formula  space group  case  method  result
AlMoO$_4$  Cmmm, No. 65  absolute temperature 300 K  r2SCAN+U  third-order anharmonic force in classically sampled thermal configurations as a percent of the harmonic force 13; percent of heat-carrying phonon scattering due to four-phonon processes 5; coherence contribution to lattice thermal conductivity in percent 2
Ti$_2$Ag  I4/mmm, No. 139  absolute temperature 300 K  r2SCAN  third-order anharmonic force in classically sampled thermal configurations as a percent of the harmonic force 14; percent of heat-carrying phonon scattering due to four-phonon processes 9; coherence contribution to lattice thermal conductivity in percent 1
SrMgP$_3$O$_2$N$_5$  P2$_1$/c, No. 14  absolute temperature 600 K  r2SCAN  third-order anharmonic force in classically sampled thermal configurations as a percent of the harmonic force 16; percent of heat-carrying phonon scattering due to four-phonon processes 13; coherence contribution to lattice thermal conductivity in percent 36
MgTe (magnesium telluride)  P4$_2$/mnm, No. 136  absolute temperature 300 K  r2SCAN+rVV10  third-order anharmonic force in classically sampled thermal configurations as a percent of the harmonic force 24; percent of heat-carrying phonon scattering due to four-phonon processes 19; coherence contribution to lattice thermal conductivity in percent 2
W$_3$MoSe$_4$S$_4$  P$\bar{6}$m2, No. 187  absolute temperature 600 K  r2SCAN+rVV10  third-order anharmonic force in classically sampled thermal configurations as a percent of the harmonic force 17; percent of heat-carrying phonon scattering due to four-phonon processes 7; coherence contribution to lattice thermal conductivity in percent 0.00
Mg$_2$Mn(PO$_4$)$_2$  P2$_1$/c, No. 14  absolute temperature 300 K  r2SCAN+U  third-order anharmonic force in classically sampled thermal configurations as a percent of the harmonic force 13; percent of heat-carrying phonon scattering due to four-phonon processes 9; coherence contribution to lattice thermal conductivity in percent 7
CaP2N4  Cc  at 600 K  r2SCAN  third-order anharmonic force in classically sampled thermal configurations as a percent of the harmonic force 16; percent of heat-carrying phonon scattering due to four-phonon processes 13; coherence contribution to lattice thermal conductivity in percent 16
Ag2CuTaTe4  P-42m  at a temperature of 300 K  r2SCAN+rVV10  third-order anharmonic force in classically sampled thermal configurations as a percent of the harmonic force 20; percent of heat-carrying phonon scattering due to four-phonon processes 17; coherence contribution to lattice thermal conductivity in percent 1
LaGaOS$_2$  Pbcm, No. 57  absolute temperature 300 K  r2SCAN  third-order anharmonic force in classically sampled thermal configurations as a percent of the harmonic force 16; percent of heat-carrying phonon scattering due to four-phonon processes 7; coherence contribution to lattice thermal conductivity in percent 9
Er$_2$MgSe$_4$  Fd$\bar{3}$m, No. 227  absolute temperature 600 K  r2SCAN+rVV10  third-order anharmonic force in classically sampled thermal configurations as a percent of the harmonic force 28; percent of heat-carrying phonon scattering due to four-phonon processes 21; coherence contribution to lattice thermal conductivity in percent 9
BaCoOsO$_6$  P312, No. 149  absolute temperature 600 K  r2SCAN+U  third-order anharmonic force in classically sampled thermal configurations as a percent of the harmonic force 22; percent of heat-carrying phonon scattering due to four-phonon processes 13; coherence contribution to lattice thermal conductivity in percent 10
Al$_2$TeSe$_2$  I4$_1$md, No. 109  absolute temperature 600 K  r2SCAN+rVV10  third-order anharmonic force in classically sampled thermal configurations as a percent of the harmonic force 25; percent of heat-carrying phonon scattering due to four-phonon processes 18; coherence contribution to lattice thermal conductivity in percent 6
NbS (niobium monosulfide)  P$\bar{6}$m2, No. 187  absolute temperature 300 K  r2SCAN  third-order anharmonic force in classically sampled thermal configurations as a percent of the harmonic force 14; percent of heat-carrying phonon scattering due to four-phonon processes 5; coherence contribution to lattice thermal conductivity in percent 0.00
CuMoO4  P-1  at 300 K  r2SCAN  third-order anharmonic force in classically sampled thermal configurations as a percent of the harmonic force 15; percent of heat-carrying phonon scattering due to four-phonon processes 18; coherence contribution to lattice thermal conductivity in percent 6
BaMnP$_2$S$_8$  P$\bar{3}$, No. 147  absolute temperature 600 K  r2SCAN  third-order anharmonic force in classically sampled thermal configurations as a percent of the harmonic force 26; percent of heat-carrying phonon scattering due to four-phonon processes 17; coherence contribution to lattice thermal conductivity in percent 38
VP$_2$O$_7$  Fdd2, No. 43  absolute temperature 600 K  r2SCAN+U  third-order anharmonic force in classically sampled thermal configurations as a percent of the harmonic force 18; percent of heat-carrying phonon scattering due to four-phonon processes 34; coherence contribution to lattice thermal conductivity in percent 42
double perovskite Ca$_2$FeSbO$_6$  -  absolute temperature 600 K  r2SCAN+U  third-order anharmonic force in classically sampled thermal configurations as a percent of the harmonic force 20; percent of heat-carrying phonon scattering due to four-phonon processes 14; coherence contribution to lattice thermal conductivity in percent 25
K2Mg(CO3)2  R-3m  at 300 K  r2SCAN  third-order anharmonic force in classically sampled thermal configurations as a percent of the harmonic force 14
CaO3  Aea2  at 300 K  r2SCAN  third-order anharmonic force in classically sampled thermal configurations as a percent of the harmonic force 20
m-hafnia  -  absolute temperature 300 K  r2SCAN  third-order anharmonic force in classically sampled thermal configurations as a percent of the harmonic force 12; percent of heat-carrying phonon scattering due to four-phonon processes 3; coherence contribution to lattice thermal conductivity in percent 3
Sc2SiO5  I41/amd  at 300 K  r2SCAN  third-order anharmonic force in classically sampled thermal configurations as a percent of the harmonic force 14; percent of heat-carrying phonon scattering due to four-phonon processes 8; coherence contribution to lattice thermal conductivity in percent 7
Eu$_2$MgSi$_2$O$_7$  P$\bar{4}$2$_1$m, No. 113  absolute temperature 300 K  r2SCAN  third-order anharmonic force in classically sampled thermal configurations as a percent of the harmonic force 15; percent of heat-carrying phonon scattering due to four-phonon processes 10; coherence contribution to lattice thermal conductivity in percent 19
Ba$_2$NiUO$_6$  Fm$\bar{3}$m, No. 225  absolute temperature 600 K  r2SCAN+U  third-order anharmonic force in classically sampled thermal configurations as a percent of the harmonic force 19; percent of heat-carrying phonon scattering due to four-phonon processes 20; coherence contribution to lattice thermal conductivity in percent 21
α-MnMoO4-type CrVO4  C2/m  at 300 K  r2SCAN+U  third-order anharmonic force in classically sampled thermal configurations as a percent of the harmonic force 14; percent of heat-carrying phonon scattering due to four-phonon processes 13; coherence contribution to lattice thermal conductivity in percent 6